r2SCAN+rVV10 gives tetragonal Hg1 Sn1 Te4 Tl2 (I-42m) a unit cell volume of 520.8 Å³ and a number of atoms in the cell of 16. r2SCAN0 gives CdSnP<sub>2</sub> chalcopyrite a cell volume (16 atoms) of 402.1 Å³ and a volume per atom of 25.13 Å³. r2SCAN gives rubidium lithium zinc sulfide (RbLiZnS<sub>2</sub>) (I-4m2) a unit cell volume (Z = 2) of 216.0 Å³. r2SCAN+rVV10 gives CsNO<sub>2</sub> (Cm) a unit cell volume (Z = 2) of 179.3 Å³. rSCAN gives CsNaTeSe (P3m1) a unit cell volume of 162.2 Å³ and a number of formula units Z of 1. optB88-vdW predicts that rock-salt HgTe (Fm-3m) has a unit cell volume (Z = 4) of 231.8 Å³. GFN1-xTB (tight binding) predicts that Mo<sub>3</sub>CrS<sub>4</sub>Se<sub>4</sub> (P3m1) (remark: doubtful: it relaxed to a cell whose proportions differ from the given one's by over 8%) has a cell volume V (Z = 1) of 215.8 Å³. PBEsol predicts that scandium hafnium oxide (Sc<sub>2</sub>HfO) (Cmmm) has a conventional cell volume of 134.0 Å³ and a number of atoms in the cell of 8. MACE-MPA-0 (machine-learned potential) gives CoPd4Ni2Ag (P4mm) a volume of the unit cell (Z = 1) of 113.2 Å³ and a volume per atom of 14.15 Å³. optB88-vdW gives tin selenide (SnSe) (P3m1) (remark: doubtful: it relaxed to a cell whose proportions differ from the given one's by over 8%) a unit cell volume of 61.55 Å³, a number of formula units Z of 1 and a volume per atom of 30.77 Å³. r2SCAN gives ZrGe<sub>2</sub>O<sub>6</sub> (P-31m) a conventional cell volume (9 atoms) of 94.05 Å³. r2SCAN+D3(BJ) predicts that InAlAsSb (Pmm2) has a cell volume V of 113.3 Å³ and a number of formula units Z of 1. HSEsol predicts that Cu2HgHfTe4 (P31) has a conventional cell volume (Z = 3) of 692.2 Å³. rev-vdW-DF2 gives potassium lutetium bromide (K<sub>3</sub>LuBr<sub>6</sub>) (C2/m) a conventional cell volume (Z = 2) of 727.8 Å³. MACE-MPA-0 (machine-learned potential) gives hafnium zirconium oxide (HfZr<sub>3</sub>O<sub>8</sub>) (P1) a unit cell volume (12 atoms) of 140.2 Å³. SevenNet-0 (machine-learned potential) predicts that lead iridium oxide (Pb<sub>2</sub>IrO<sub>4</sub>) (P4/mmm) has a unit cell volume (7 atoms) of 120.5 Å³. HSE06 predicts that NaCuP<sub>6</sub>O<sub>16</sub> (C2/m) has a cell volume (Z = 2) of 588.0 Å³ and a volume per atom of 12.25 Å³. r2SCAN gives lead tin selenide (PbSnSe<sub>2</sub>) (R-3m) a cell volume V (hexagonal axes) of 340.5 Å³, a number of atoms in the cell of 12 and a volume per atom of 28.38 Å³. r2SCAN gives SO3 (Pnma) a unit cell volume (16 atoms) of 183.9 Å³ and a volume per atom of 11.49 Å³. r2SCAN+rVV10 gives In<sub>2</sub>PbCl<sub>2</sub>Br<sub>2</sub> (C2/m) a cell volume (14 atoms) of 459.2 Å³ and a volume per atom of 32.80 Å³. PBE predicts that LiCaAlF<sub>6</sub> (LiCAF) has a unit cell volume (Z = 2) of 217.8 Å³ and a volume per atom of 12.10 Å³. r2SCAN gives barium magnesium aluminum oxide (Ba<sub>2</sub>MgAl<sub>2</sub>O<sub>6</sub>) (R-3m) a volume of the unit cell (hexagonal axes, 33 atoms) of 485.6 Å³. r2SCAN gives CuCN (R3m) a cell volume (hexagonal axes, 9 atoms) of 106.5 Å³ and a volume per atom of 11.83 Å³. SCAN+rVV10 gives Pb<sub>2</sub>GeTe<sub>2</sub>F<sub>2</sub> (P-4m2) a unit cell volume of 176.4 Å³, a number of atoms in the cell of 7 and a volume per atom of 25.20 Å³.